First-principles data

r²SCAN run on Ir1 Pd1 Sc2 (Fm-3m) finished: E_above_hull = 0.0 meV atom⁻¹, crystal binding energy relative to isolated atoms = 5.86 eV atom⁻¹, density of states at the Fermi energy = 0.47 per eV per atom, bare Sommerfeld coefficient = 4.48 mJ/(mol K²), D_calc = 9.41 g/cm³, DFT+SOC formation energy = -1.028 eV atom⁻¹
r²SCAN run on Ge1 Sc1 (Cmcm) finished: E_above_hull = 39 meV atom⁻¹, crystal binding energy relative to isolated atoms = 4.81 eV atom⁻¹, density of states at the Fermi energy = 0.53 per eV per atom, bare Sommerfeld coefficient = 2.48 mJ/(mol K²), D_calc = 5.10 g/cm³
r2SCAN+rVV10 run on Mn1 Sb1 Se4 (C2/m) finished: molar heat capacity at constant volume at 50 K = 51.6 J/(mol K), molar heat capacity at constant volume at 100 K = 103.8 J/(mol K), molar heat capacity at constant volume at 200 K = 135.0 J/(mol K), molar heat capacity at constant volume at 298 K = 142.8 J/(mol K), molar heat capacity at constant volume at 600 K = 147.6 J/(mol K), molar heat capacity at constant volume at 1000 K = 148.8 J/(mol K)
PBEsol+DMFT run on Mg2Ti3GaO8 (R-3m), on the lattice of Mg2Al3GaO8 finished: Sommerfeld parameter γ = 26.24 mJ/(mol K²)
r2SCAN+rVV10 run on Sn4BiSb (Pmmm) finished: E_above_hull = 115 meV atom⁻¹, crystal binding energy relative to isolated atoms = 3.09 eV atom⁻¹, density of states at the Fermi energy = 0.50 per eV per atom, bare Sommerfeld coefficient = 7.14 mJ/(mol K²), D_calc = 7.83 g/cm³, DFT+SOC formation energy = 0.117 eV atom⁻¹
r²SCAN run on Ag2 Au3 La4 (C2/m) finished: E_above_hull = 98 meV atom⁻¹, crystal binding energy relative to isolated atoms = 4.13 eV atom⁻¹, density of states at the Fermi energy = 0.83 per eV per atom, bare Sommerfeld coefficient = 17.64 mJ/(mol K²), D_calc = 9.56 g/cm³, DFT+SOC formation energy = -0.619 eV atom⁻¹
PBEsol+DMFT run on Co2 In2 Pd3 (C2/m) finished: Sommerfeld parameter γ = 78.33 mJ/(mol K²)
PBEsol+DMFT at 600 K with a fixed double counting run on Al2 Co1 V1 (P4/mmm), double counting: fixed, bands: pbesol, kelvin: 600 finished: magnetic-ion share of the DMFT DOS at the gap edge where that share is smaller (0 if gapless or if a wide band sets the gap) = 0.00 %, electronic heat capacity coefficient by DMFT = 6.8 mJ/(mol K²)
r²SCAN run on Ca2 Nb1 Ni1 O6 (P2₁/m) finished: E_above_hull = 42 meV atom⁻¹, crystal binding energy relative to isolated atoms = 5.89 eV atom⁻¹, density of states at the Fermi energy = 0.14 per eV per atom, bare Sommerfeld coefficient = 3.3 mJ/(mol K²), D_calc = 4.80 g/cm³
r²SCAN run on Ag1 Mg6 Sr2 Zn1 (R-3m) finished: E_above_hull = 88 meV atom⁻¹, crystal binding energy relative to isolated atoms = 1.88 eV atom⁻¹, density of states at the Fermi energy = 0.48 per eV per atom, bare Sommerfeld coefficient = 11.4 mJ/(mol K²), D_calc = 2.97 g/cm³
GGA-PBEsol run on Mo3 Nb1 (P4/mmm) finished: softest optical mode frequency at q = 0 (negative if unstable) = 171.0 cm⁻¹, mean coefficient of linear thermal expansion at T = 300 K = 5.130 10⁻⁶/K, in-plane (⊥ c) coefficient of linear thermal expansion at 300 K = 4.967 10⁻⁶/K, c-axis coefficient of thermal expansion (CTE) at 300 K = 5.457 10⁻⁶/K, average Grüneisen parameter at 300 K = 1.604, CP(T = 300 K) = 94.60 J/(mol K)
r²SCAN run on Mn2 Pr1 Si2 (I4/mmm) finished: vibrational entropy at 50 K = 10.0 J/(mol K), vibrational entropy at 100 K = 41.0 J/(mol K), vibrational entropy at 200 K = 100.5 J/(mol K), vibrational entropy at 298 K = 144.0 J/(mol K), vibrational entropy at 600 K = 226.5 J/(mol K), vibrational entropy at 1000 K = 289.5 J/(mol K)